| formula | space group | method | remark | result | observed |
|---|---|---|---|---|---|
| CaCuAlSi2 | I-4m2 | DFT (r2SCAN) | - | crystallographic density Dx 3.58 g/cc | - |
| Sc4P3Se | Cmmm | DFT (r2SCAN) | - | crystallographic density Dx 3.82 g/cc; E_hull (compound itself excluded from the hull) 8 meV per atom; cohesive energy of the solid 5.39 eV/atom; density of states at the Fermi level 0.22 per eV per atom | - |
| MgNi₂Cl₆ | C2/m, monoclinic | r2SCAN+rVV10 | - | crystallographic density Dx 3.195 g/cc; average nearest-neighbor distance 2.403 Å; lattice parameter a 15.31 Å; unit-cell edge length b 3.504 Å; c 7.075 Å; lattice parameter β (conventional cell) 103.9 deg | - |
| amorphous Hf50Pb50 oxide | - | r2SCAN+rVV10 | a learned potential made the glass | dens. 8.740 g/cc; Young's modulus (Y) 58.453 GPa; mean cation coordination number 5.317; mean bond length 2.237 Å; energy of formation from the elements -2.699 eV/atom | - |
| Y₄Zr₃O₁₂ | P1̄, triclinic | DFT (r2SCAN) | - | crystallographic density Dx 5.41 g/cc; E_hull (compound itself excluded from the hull) -13 meV per atom; cohesive energy of the solid 7.40 eV/atom | - |
| ZrTe | P4/nmm | DFT (PBEsol) | - | crystallographic density Dx 7.616 g/cc; average nearest-neighbor distance 2.911 Å; lattice parameter a 3.759 Å; c 6.752 Å; average distance from the Te site to its 6 nearest neighbors 3.058 Å | - |
| zinc-blende cadmium telluride | - | DFT (r2SCAN) | - | crystallographic density Dx 5.65 g/cc; E_hull (compound itself excluded from the hull) -333 meV per atom; cohesive energy of the solid 2.24 eV/atom | density 5.86 g/cm³ (300 K), cohesive energy 2.06 eV per atom (heats of formation) |
| Sr₂IrO₅ | R3, rhombohedral | DFT (r2SCAN) | - | crystallographic density Dx 6.54 g/cc; E_hull (compound itself excluded from the hull) 25 meV per atom; cohesive energy of the solid 5.16 eV/atom | - |